Computed values

According to HSE06 + SOC, holes in the valence band of Sr2CaMoO6 (space group Fm-3m) has a thermopower at 900 K for a doping level of 1e+18 cm⁻³ of 848 μV/K, a thermopower at 900 K for a doping level of 1e+19 cm⁻³ of 650 μV/K, a thermopower at 900 K for a doping level of 1e+20 cm⁻³ of 451 μV/K and a thermopower at 900 K for a doping level of 1e+21 cm⁻³ of 253 μV/K.

According to HSE06 + SOC, electrons in SrPdF6 (space group R-3) (remark: The electrons are so heavy that they may hop rather than move in bands, which the calculation assumes) has a thermopower at 900 K for a doping level of 1e+18 cm⁻³ of -861 μV/K, a thermopower at 900 K for a doping level of 1e+19 cm⁻³ of -663 μV/K, a thermopower at 900 K for a doping level of 1e+20 cm⁻³ of -464 μV/K and a thermopower at 900 K for a doping level of 1e+21 cm⁻³ of -265 μV/K.

At the HSE06 + SOC level, free carriers (electrons) in TaO2 (space group I41/a) shows a thermopower at 900 K for a doping level of 1e+18 cm⁻³ of -753 μV/K, a thermopower at 900 K for a doping level of 1e+19 cm⁻³ of -591 μV/K, a thermopower at 900 K for a doping level of 1e+20 cm⁻³ of -393 μV/K and a thermopower at 900 K for a doping level of 1e+21 cm⁻³ of -199 μV/K.

According to HSE06 + SOC, free carriers (electrons) in In2Ti2O7 (space group C2/m) has a thermopower at 900 K for a doping level of 1e+18 cm⁻³ of -740 μV/K, a thermopower at 900 K for a doping level of 1e+19 cm⁻³ of -542 μV/K, a thermopower at 900 K for a doping level of 1e+20 cm⁻³ of -348 μV/K and a thermopower at 900 K for a doping level of 1e+21 cm⁻³ of -173 μV/K.

At the r2SCAN + SOC level, holes in La2CuAlS5 (space group Cmc21) shows a thermopower at 900 K for a doping level of 1e+18 cm⁻³ of 702 μV/K, a thermopower at 900 K for a doping level of 1e+19 cm⁻³ of 508 μV/K, a thermopower at 900 K for a doping level of 1e+20 cm⁻³ of 314 μV/K and a thermopower at 900 K for a doping level of 1e+21 cm⁻³ of 147 μV/K.

At the r2SCAN + SOC level, free carriers (electrons) in orthorhombic La2Ti2O7 (space group Cmc21) shows a thermopower at 900 K for a doping level of 1e+18 cm⁻³ of -749 μV/K, a thermopower at 900 K for a doping level of 1e+19 cm⁻³ of -550 μV/K, a thermopower at 900 K for a doping level of 1e+20 cm⁻³ of -354 μV/K and a thermopower at 900 K for a doping level of 1e+21 cm⁻³ of -167 μV/K.

At the HSE06 + SOC level, free carriers (electrons) in LuBiO4 (space group P2/c) shows a thermopower at 900 K for a doping level of 1e+18 cm⁻³ of -510 μV/K, a thermopower at 900 K for a doping level of 1e+19 cm⁻³ of -314 μV/K and a thermopower at 900 K for a doping level of 1e+20 cm⁻³ of -139 μV/K.

According to r2SCAN + SOC, holes in RbClO4 (space group Pnma) (remark: The holes are so heavy that they may hop rather than move in bands, which the calculation assumes) has a thermopower at 900 K for a doping level of 1e+18 cm⁻³ of 933 μV/K, a thermopower at 900 K for a doping level of 1e+19 cm⁻³ of 734 μV/K, a thermopower at 900 K for a doping level of 1e+20 cm⁻³ of 536 μV/K and a thermopower at 900 K for a doping level of 1e+21 cm⁻³ of 337 μV/K.

According to r2SCAN + SOC, holes in the valence band of CaMgIn4S8 (space group R3m) (remark: The undoped crystal's own electrons and holes change the coefficient by 10 μV/K or more up to 10¹⁸ per cm³ at 900 K, and the second set's often at heavier doping and lower temperature too. Those values hang on the gap, and on giving electrons and holes the same relaxation time. r2SCAN usually makes a gap too narrow. HSE06 gives these bands a gap of 1.52 eV) has a thermopower at 900 K for a doping level of 1e+18 cm⁻³ of 516 μV/K, a thermopower at 900 K for a doping level of 1e+19 cm⁻³ of 647 μV/K, a thermopower at 900 K for a doping level of 1e+20 cm⁻³ of 453 μV/K and a thermopower at 900 K for a doping level of 1e+21 cm⁻³ of 260 μV/K.

At the HSE06 + SOC level, electrons in RhSiTe (space group P21/c) shows a thermopower at 900 K for a doping level of 1e+18 cm⁻³ of -428 μV/K, a thermopower at 900 K for a doping level of 1e+19 cm⁻³ of -505 μV/K, a thermopower at 900 K for a doping level of 1e+20 cm⁻³ of -323 μV/K and a thermopower at 900 K for a doping level of 1e+21 cm⁻³ of -168 μV/K.

According to HSE06 + SOC, holes in the valence band of NaBS2 (space group R-3c) has a thermopower at 900 K for a doping level of 1e+18 cm⁻³ of 691 μV/K, a thermopower at 900 K for a doping level of 1e+19 cm⁻³ of 493 μV/K, a thermopower at 900 K for a doping level of 1e+20 cm⁻³ of 298 μV/K and a thermopower at 900 K for a doping level of 1e+21 cm⁻³ of 121 μV/K.

At the HSE06 + SOC level, free carriers (electrons) in Cu2InAlSe3S (space group P1) shows a thermopower at 900 K for a doping level of 1e+18 cm⁻³ of -407 μV/K, a thermopower at 900 K for a doping level of 1e+19 cm⁻³ of -218 μV/K and a thermopower at 900 K for a doping level of 1e+20 cm⁻³ of -81 μV/K.

At the r2SCAN + SOC level, holes in the valence band of La3Au3Sb4 (space group I-43d) (remark: The undoped crystal's own electrons and holes change the coefficient by 10 μV/K or more up to 10¹⁸ per cm³ at 600 K and up to 10¹⁹ at 900 K, and the second set's often at heavier doping and lower temperature too. Those values, of which some even have their sign reversed, hang on the gap, and on giving electrons and holes the same relaxation time. r2SCAN usually makes a gap too narrow. HSE06 gives these bands a gap of 0.77 eV) shows a thermopower at 900 K for a doping level of 1e+18 cm⁻³ of -234 μV/K, a thermopower at 900 K for a doping level of 1e+19 cm⁻³ of 152 μV/K, a thermopower at 900 K for a doping level of 1e+20 cm⁻³ of 331 μV/K and a thermopower at 900 K for a doping level of 1e+21 cm⁻³ of 148 μV/K.

At the HSE06 + SOC level, free carriers (electrons) in CdBeS2 (space group P-4m2) shows a thermopower at 900 K for a doping level of 1e+18 cm⁻³ of -463 μV/K, a thermopower at 900 K for a doping level of 1e+19 cm⁻³ of -269 μV/K and a thermopower at 900 K for a doping level of 1e+20 cm⁻³ of -107 μV/K.

According to HSE06 + SOC, free carriers (electrons) in Rb3IO5 (space group Cmcm) has a thermopower at 900 K for a doping level of 1e+18 cm⁻³ of -562 μV/K, a thermopower at 900 K for a doping level of 1e+19 cm⁻³ of -365 μV/K, a thermopower at 900 K for a doping level of 1e+20 cm⁻³ of -180 μV/K and a thermopower at 900 K for a doping level of 1e+21 cm⁻³ of -48 μV/K.

According to HSE06 + SOC, electrons in BaCa(O2)2 (space group P-1) has a thermopower at 900 K for a doping level of 1e+18 cm⁻³ of -628 μV/K, a thermopower at 900 K for a doping level of 1e+19 cm⁻³ of -430 μV/K, a thermopower at 900 K for a doping level of 1e+20 cm⁻³ of -240 μV/K and a thermopower at 900 K for a doping level of 1e+21 cm⁻³ of -97 μV/K.

According to r2SCAN + SOC, free carriers (electrons) in RbNaS (space group P4/nmm) has a thermopower at 900 K for a doping level of 1e+18 cm⁻³ of -486 μV/K, a thermopower at 900 K for a doping level of 1e+19 cm⁻³ of -290 μV/K and a thermopower at 900 K for a doping level of 1e+20 cm⁻³ of -120 μV/K.

According to HSE06 + SOC, free carriers (electrons) in MgAl2Cl8 (space group C2/c) has a thermopower at 900 K for a doping level of 1e+18 cm⁻³ of -536 μV/K, a thermopower at 900 K for a doping level of 1e+19 cm⁻³ of -340 μV/K and a thermopower at 900 K for a doping level of 1e+20 cm⁻³ of -158 μV/K.

According to r2SCAN + SOC, holes in the valence band of C4H5ON2I (space group P-1) has a thermopower at 900 K for a doping level of 1e+18 cm⁻³ of 752 μV/K, a thermopower at 900 K for a doping level of 1e+19 cm⁻³ of 554 μV/K, a thermopower at 900 K for a doping level of 1e+20 cm⁻³ of 356 μV/K and a thermopower at 900 K for a doping level of 1e+21 cm⁻³ of 159 μV/K.

According to HSE06 + SOC, electrons in BaIn2F8 (space group C2/m) has a thermopower at 900 K for a doping level of 1e+18 cm⁻³ of -543 μV/K, a thermopower at 900 K for a doping level of 1e+19 cm⁻³ of -346 μV/K and a thermopower at 900 K for a doping level of 1e+20 cm⁻³ of -163 μV/K.

According to HSE, holes in the valence band of zircon-type SmAsO4 has a thermopower at 900 K for a doping level of 1e+18 cm⁻³ of 875 μV/K, a thermopower at 900 K for a doping level of 1e+19 cm⁻³ of 677 μV/K, a thermopower at 900 K for a doping level of 1e+20 cm⁻³ of 478 μV/K and a thermopower at 900 K for a doping level of 1e+21 cm⁻³ of 280 μV/K.

At the r2SCAN + SOC level, free carriers (electrons) in ZnBeS2 (space group Pmc21) shows a thermopower at 900 K for a doping level of 1e+18 cm⁻³ of -673 μV/K, a thermopower at 900 K for a doping level of 1e+19 cm⁻³ of -476 μV/K, a thermopower at 900 K for a doping level of 1e+20 cm⁻³ of -285 μV/K and a thermopower at 900 K for a doping level of 1e+21 cm⁻³ of -137 μV/K.

According to r2SCAN + SOC, holes in the valence band of RbSr4(BO3)3 (space group Ama2) (remark: The holes are so heavy that they may hop rather than move in bands, which the calculation assumes) has a thermopower at 900 K for a doping level of 1e+18 cm⁻³ of 776 μV/K, a thermopower at 900 K for a doping level of 1e+19 cm⁻³ of 578 μV/K, a thermopower at 900 K for a doping level of 1e+20 cm⁻³ of 379 μV/K and a thermopower at 900 K for a doping level of 1e+21 cm⁻³ of 176 μV/K.

At the r2SCAN + SOC level, holes in the valence band of NbSiAs (space group P4/nmm) (remark: The undoped crystal's own electrons and holes change the coefficient by 10 μV/K or more up to 10²¹ per cm³ at 300 K, up to 10²¹ at 600 K and up to 10²¹ at 900 K, and the second set's often at heavier doping and lower temperature too. Those values, of which some even have their sign reversed, hang on the overlap, and on giving electrons and holes the same relaxation time. r2SCAN can close a real gap. HSE06 gives these bands no gap) shows a thermopower at 900 K for a doping level of 1e+18 cm⁻³ of -10 μV/K, a thermopower at 900 K for a doping level of 1e+19 cm⁻³ of -10 μV/K, a thermopower at 900 K for a doping level of 1e+20 cm⁻³ of -8 μV/K and a thermopower at 900 K for a doping level of 1e+21 cm⁻³ of 13 μV/K.